Calculated properties

Within r²SCAN+rVV10, C$_{18}$H$_{18}$CoN$_{4}$O$_{6}$ in P$\bar{1}$, #2 is found to have a hydrostatic pressure coefficient of the energy gap of -134 meV/GPa, a computed dE_g/d ln V of 2.59 eV, a computed direct band gap deformation potential ∂E$_{g}$,dir/∂ln V of 2.68 eV, a slope of ln(magnetic moment) vs. ln(volume) of -0.02 and a bulk modulus B of 19.2 GPa. Nb$_{2}$Ru$_{3}$Ge$_{2}$ in R3m, #160 was studied in r²SCAN, where its hydrostatic pressure coefficient of the energy gap equals -3.4 meV/GPa, its computed dE_g/d ln V equals 0.76 eV, its computed direct band gap deformation potential ∂E$_{g}$,dir/∂ln V equals 1.24 eV and its bulk modulus B equals 224 GPa. ZnIrF$_{6}$ in P$\bar{3}$1c, #163 was studied in r²SCAN, where its hydrostatic pressure coefficient of the energy gap equals -10.1 meV/GPa, its computed dE_g/d ln V equals 0.47 eV, its computed direct band gap deformation potential ∂E$_{g}$,dir/∂ln V equals 0.47 eV, its slope of ln(magnetic moment) vs. ln(volume) equals 0.05 and its bulk modulus B equals 47.0 GPa. Within r²SCAN, ZnMoO$_{4}$ in P2/c, #13 is found to have a hydrostatic pressure coefficient of the energy gap of -9.2 meV/GPa, a computed dE_g/d ln V of 1.32 eV, a computed direct band gap deformation potential ∂E$_{g}$,dir/∂ln V of 1.08 eV and a bulk modulus B of 144 GPa. C$_{22}$H$_{22}$CoN$_{4}$O$_{6}$ in P$\bar{1}$, #2 was studied in r²SCAN+rVV10, where its hydrostatic pressure coefficient of the energy gap equals -54.0 meV/GPa, its computed dE_g/d ln V equals 0.68 eV, its slope of ln(magnetic moment) vs. ln(volume) equals -0.02 and its bulk modulus B equals 12.6 GPa. C$_{22}$H$_{34}$MnN$_{6}$O$_{12}$ in P$\bar{1}$, #2 was studied in r²SCAN+rVV10, where its hydrostatic pressure coefficient of the energy gap equals -206 meV/GPa, its computed dE_g/d ln V equals 4.26 eV, its computed direct band gap deformation potential ∂E$_{g}$,dir/∂ln V equals 4.30 eV, its slope of ln(magnetic moment) vs. ln(volume) equals -0.01 and its bulk modulus B equals 20.6 GPa. Sr2Zr3O8 in C2/m was studied in r²SCAN, where its hydrostatic pressure coefficient of the energy gap equals 6.4 meV/GPa, its computed dE_g/d ln V equals -0.71 eV, its computed direct band gap deformation potential ∂E$_{g}$,dir/∂ln V equals -0.74 eV and its bulk modulus B equals 111 GPa. CuMn$_{2}$InSe$_{4}$ in I$\bar{4}$2m, #121 was studied in r²SCAN+rVV10, where its hydrostatic pressure coefficient of the energy gap equals 52.2 meV/GPa, its computed dE_g/d ln V equals -3.08 eV, its computed direct band gap deformation potential ∂E$_{g}$,dir/∂ln V equals -3.12 eV, its slope of ln(magnetic moment) vs. ln(volume) equals 0.23 and its bulk modulus B equals 59.0 GPa. Within r²SCAN+rVV10, C28H20Fe2N4O20Sr in P-1 is found to have a hydrostatic pressure coefficient of the energy gap of -20.9 meV/GPa, a computed dE_g/d ln V of 0.47 eV, a computed direct band gap deformation potential ∂E$_{g}$,dir/∂ln V of 0.51 eV, a slope of ln(magnetic moment) vs. ln(volume) of 0.02 and a bulk modulus B of 22.4 GPa. Sr5Sn2P6 in Pbam was studied in r²SCAN+rVV10, where its hydrostatic pressure coefficient of the energy gap equals 15.0 meV/GPa, its computed dE_g/d ln V equals -0.75 eV, its computed direct band gap deformation potential ∂E$_{g}$,dir/∂ln V equals -0.82 eV and its bulk modulus B equals 50.1 GPa. Within r²SCAN+U, CaLaCrVO$_{6}$ in Pc, #7 is found to have a hydrostatic pressure coefficient of the energy gap of -4.0 meV/GPa, a computed dE_g/d ln V of 0.75 eV, a computed direct band gap deformation potential ∂E$_{g}$,dir/∂ln V of 0.91 eV, a slope of ln(magnetic moment) vs. ln(volume) of 0.34 and a bulk modulus B of 190 GPa. C$_{8}$H$_{16}$N$_{2}$O$_{6}$Zn in P2$_{1}$/c, #14 was studied in r²SCAN+rVV10, where its hydrostatic pressure coefficient of the energy gap equals -120 meV/GPa, its computed dE_g/d ln V equals 2.27 eV, its computed direct band gap deformation potential ∂E$_{g}$,dir/∂ln V equals 1.58 eV and its bulk modulus B equals 18.9 GPa. Within r²SCAN+U, ordered MnHf$_{0.5}$Ti$_{0.5}$O$_{3}$ in R3, #146 is found to have a hydrostatic pressure coefficient of the energy gap of -10.1 meV/GPa, a computed dE_g/d ln V of 1.86 eV, a computed direct band gap deformation potential ∂E$_{g}$,dir/∂ln V of 1.97 eV, a slope of ln(magnetic moment) vs. ln(volume) of 0.09 and a bulk modulus B of 185 GPa. Ca4Fe9O17 in P1 was studied in r²SCAN+U, where its hydrostatic pressure coefficient of the energy gap equals -45.1 meV/GPa, its computed dE_g/d ln V equals 6.56 eV, its computed direct band gap deformation potential ∂E$_{g}$,dir/∂ln V equals 5.82 eV, its slope of ln(magnetic moment) vs. ln(volume) equals 0.08 and its bulk modulus B equals 145 GPa. Within r²SCAN, AgZnF3 in Pm-3m is found to have a hydrostatic pressure coefficient of the energy gap of -25.5 meV/GPa, a computed dE_g/d ln V of 2.52 eV, a computed direct band gap deformation potential ∂E$_{g}$,dir/∂ln V of -1.38 eV and a bulk modulus B of 98.6 GPa. Tl$_{4}$SiS$_{4}$ in Cc, #9 was studied in r²SCAN+rVV10, where its hydrostatic pressure coefficient of the energy gap equals -49.2 meV/GPa, its computed dE_g/d ln V equals 1.12 eV, its computed direct band gap deformation potential ∂E$_{g}$,dir/∂ln V equals 3.05 eV and its bulk modulus B equals 22.7 GPa. NiCoGaO$_{4}$ in P4$_{1}$22, #91 was studied in r²SCAN+U, where its hydrostatic pressure coefficient of the energy gap equals 7.7 meV/GPa, its computed dE_g/d ln V equals -1.61 eV, its computed direct band gap deformation potential ∂E$_{g}$,dir/∂ln V equals -1.78 eV, its slope of ln(magnetic moment) vs. ln(volume) equals 2.97 and its bulk modulus B equals 209 GPa. Within r²SCAN, Ag$_{2}$MgO$_{4}$ in I4$_{1}$/a, #88 is found to have a hydrostatic pressure coefficient of the energy gap of 5.5 meV/GPa, a computed dE_g/d ln V of -0.61 eV, a computed direct band gap deformation potential ∂E$_{g}$,dir/∂ln V of -0.61 eV and a bulk modulus B of 112 GPa. AgTeO$_{4}$ in Pca2$_{1}$, #29 was studied in r²SCAN, where its hydrostatic pressure coefficient of the energy gap equals 11.8 meV/GPa, its computed dE_g/d ln V equals -1.21 eV, its computed direct band gap deformation potential ∂E$_{g}$,dir/∂ln V equals -1.22 eV, its slope of ln(magnetic moment) vs. ln(volume) equals 0.03 and its bulk modulus B equals 102 GPa. C$_{11}$H$_{14}$N$_{2}$O$_{2}$ in C2/c, #15 was studied in r²SCAN+rVV10, where its hydrostatic pressure coefficient of the energy gap equals -17.0 meV/GPa, its computed dE_g/d ln V equals 0.26 eV, its computed direct band gap deformation potential ∂E$_{g}$,dir/∂ln V equals 0.11 eV and its bulk modulus B equals 15.5 GPa. Within r²SCAN, Li2CeP2 in P-3m1 is found to have a hydrostatic pressure coefficient of the energy gap of 17.0 meV/GPa, a computed dE_g/d ln V of -0.98 eV, a computed direct band gap deformation potential ∂E$_{g}$,dir/∂ln V of -1.12 eV and a bulk modulus B of 57.4 GPa. Within r²SCAN, Sr$_{3}$BiRhO$_{6}$ in R$\bar{3}$c, #167 is found to have a hydrostatic pressure coefficient of the energy gap of 11.6 meV/GPa, a computed dE_g/d ln V of -1.30 eV, a computed direct band gap deformation potential ∂E$_{g}$,dir/∂ln V of -1.48 eV and a bulk modulus B of 112 GPa. Within r²SCAN+U, NbVO$_{4}$ in C2/m, #12 is found to have a hydrostatic pressure coefficient of the energy gap of -15.1 meV/GPa, a computed dE_g/d ln V of 2.68 eV, a computed direct band gap deformation potential ∂E$_{g}$,dir/∂ln V of 2.89 eV, a slope of ln(magnetic moment) vs. ln(volume) of 0.18 and a bulk modulus B of 177 GPa. C$_{8}$H$_{13}$ClN$_{4}$O$_{3}$ in C2, #5 was studied in r²SCAN+rVV10, where its hydrostatic pressure coefficient of the energy gap equals -10.6 meV/GPa, its computed dE_g/d ln V equals 0.19 eV, its computed direct band gap deformation potential ∂E$_{g}$,dir/∂ln V equals 0.19 eV and its bulk modulus B equals 17.9 GPa.